- Hf3NbPd2 [P4mm]: PBEsol volume of the conventional unit cell 110.5 Å³, number of formula units Z 1
- Hf5ZrN6 [C2/m]: PBEsol unit-cell volume (24 atoms) 275.3 Å³
- CuNa2Rb3P2 [P63/mmc]: r²SCAN+rVV10 unit-cell volume (16 atoms) 468.6 Å³
- Cd3Zn2SSe4 [Imm2]: Stillinger-Weber (force field) cell volume 501.2 Å³, number of formula units Z 2
- CuCd2P2O8 [P-1]: r2SCAN unit cell volume (Z = 1) 164.3 Å³
- pyrite-type nickel diselenide: r²SCAN+rVV10 unit cell volume 215.2 Å³, number of atoms in the cell 12
- Na2ZnSnSe4 [I-42m]: AM05 volume of the conventional unit cell 379.2 Å³, number of atoms in the cell 16, volume per atom 23.70 Å³
- Pd5Ru7As36 [P-3]: r2SCAN volume of the unit cell (Z = 1) 936.5 Å³, volume per atom 19.51 Å³
- Ca4O3F2 [C2/m]: SevenNet-0+D3(BJ) (machine-learned potential) volume of the conventional unit cell (Z = 2) 275.2 Å³
- Na2LiAlH6 [P21/c]: r2SCAN unit-cell volume 194.4 Å³, number of atoms in the cell 20
- C54 titanium disilicide: PBE unit cell volume 340.3 Å³, number of atoms in the cell 24, volume per atom 14.18 Å³
- CrRhGa2 [Fm-3m]: r2SCAN unit cell volume 223.2 Å³, number of formula units Z 4
- MoSiB4 [Immm]: r2SCAN cell volume V (Z = 2) 104.2 Å³, volume per atom 8.682 Å³
- Fe4Sr2CP3 [Amm2]: r2SCAN conventional cell volume (20 atoms) 329.8 Å³
- Hg2Fe3O2F7 [C2/m]: PBE+U conventional cell volume 406.8 Å³, number of formula units Z 2, volume per atom 14.53 Å³
- Ni3Ag3Sn2 [P4mm]: PET-OMat-S (machine-learned potential) (remark: doubtful: it relaxed to a cell whose proportions differ from the given one's by over 8%) unit cell volume 128.6 Å³, number of atoms in the cell 8
- Fe2CsP5O16 [Pc]: r²SCAN+U unit cell volume (Z = 2) 681.1 Å³
- hcp magnesium metal: LDA conventional cell volume 43.38 Å³, number of atoms in the cell 2
- Pd4Ag2Hg [Immm]: r²SCAN-L conventional cell volume 234.1 Å³, number of formula units Z 2
- SnSi3GeC5 [C2221]: GFN1-xTB (tight binding) cell volume V 473.9 Å³, number of formula units Z 4
- Ba4Si2SeS7 [P1]: MACE-MPA-0 (machine-learned potential) unit cell volume 399.3 Å³, number of formula units Z 1
- Ta3Zr3N [Fd-3m]: LDA cell volume (Z = 16) 1902 Å³
- Sc2TiS4 [Cmmm]: r²SCAN-L cell volume V 266.3 Å³, number of formula units Z 2
- Y3Eu3O2N4 [P4/mmm]: r2SCAN volume of the conventional unit cell 183.8 Å³, number of atoms in the cell 12